Computed values

BaPd9Ge2 (I41/amd) | r2SCAN meta-GGA | ⟨ε$_2$^inter⟩ (800–2500 nm): 41
Ca1 Pt2 Y1 (No. 38) | r2SCAN meta-GGA | NN Pt–Pt separation: 2.80 angstrom | Ca–Pt nearest-neighbor distance: 2.93 angstrom | Y–Pt nearest-neighbor distance: 2.97 angstrom
InN (indium nitride) (No. 216), +1.6% biaxial strain parallel to (001) | AM05 | softest optical mode frequency at q = 0 (negative if unstable): 427.7 1/cm
InGa4P5 (R3m), +2% uniaxial strain along [0001], other dimensions held | HISS | computed E$_g$: 2.2 eV
As3 La1 Mg3 (No. 148), at 600 kelvin | r2SCAN+rVV10 | cutoff frequency for 50% of the phonon heat transport in 100 nm grains: 54 1/cm | cutoff frequency for 90% of the phonon heat transport in 100 nm grains: 113 1/cm
Ni1 Ti2 V1 (No. 123) | r2SCAN meta-GGA | titanium electric field gradient (V$_{zz}$): 1.30 ×10²¹ V/m² | (V$_{xx}$ − V$_{yy}$)/V$_{zz}$ at the Ti site: 0.00 | magnitude of the Ti quadrupole coupling constant: 7.78 MHz | highest-frequency Ti NQR line: 1.67 MHz | vanadium electric field gradient (V$_{zz}$): 3.88 ×10²¹ V/m² | (V$_{xx}$ − V$_{yy}$)/V$_{zz}$ at the V site: 0.00
Cr1 N3 P1 (No. 38) | r2SCAN meta-GGA | volume: 12 Å³ per atom
petedunnite (CaZnSi2O6) (C2/c), electrons | HSE06 + SOC | thermoelectric power at room temperature and a carrier density of 1e+18 cm⁻³: -380 μV K⁻¹ | thermoelectric power at room temperature and a carrier density of 1e+19 cm⁻³: -192 μV K⁻¹ | thermoelectric power at room temperature and a carrier density of 1e+20 cm⁻³: -57 μV K⁻¹
Hf5 Si3 (No. 193), compare: mixture | RPBE against the same mixture relaxed again | RPBE reaction energy for formation from the competing phases: 35 meV atom⁻¹
Mg1 N1 Sc3 (No. 221) | r2SCAN meta-GGA | specific surface energy of the easiest face in its most favourable termination: 1.04 J/m2 | electron work function for the energetically most favorable surface orientation and termination: 3.14 eV
MgSnTe2 (R-3m), electrons | r2SCAN + SOC (remark: The undoped crystal's own electrons and holes change the coefficient by 10 μV/K or more up to 10²⁰ per cm³ at 300 K, up to 10²⁰ at 600 K and up to 10²⁰ at 900 K, and the second set's often at heavier doping and lower temperature too. Those values hang on the overlap, and on giving electrons and holes the same relaxation time. r2SCAN can close a real gap. HSE06 gives these bands no gap) | thermoelectric power at room temperature and a carrier density of 1e+18 cm⁻³: -65 μV K⁻¹ | thermoelectric power at room temperature and a carrier density of 1e+19 cm⁻³: -76 μV K⁻¹ | thermoelectric power at room temperature and a carrier density of 1e+20 cm⁻³: -98 μV K⁻¹ | thermoelectric power at room temperature and a carrier density of 1e+21 cm⁻³: -33 μV K⁻¹
Ba3 Br1 Tl1 (No. 11) | r2SCAN+rVV10 | electronic DOS at the Fermi energy: 0.50 per eV per atom
B3N3Cl6 (R3) | r2SCAN+rVV10 | average net Bader charge per B atom: 2.23 e | average net Bader charge per N atom: -1.62 e | average net Bader charge per Cl atom: -0.31 e
Cu1 Hf1 S5 Sn2 (No. 36) | r2SCAN meta-GGA | computed E$_g$: 0.0 eV
Cu1 N1 Ni1 (No. 129), P = 12 GPa | CHGNet 0.3.0 (machine-learned potential) | softest optical mode frequency at q = 0 (negative if unstable): 29.48 1/cm
Fe4 Ga1 Ti3 (1 1 0) surface (No. 123), 8.2 Å thick film | MACE-MPA-0 (machine-learned potential) | surface energy: 2.1 J/m2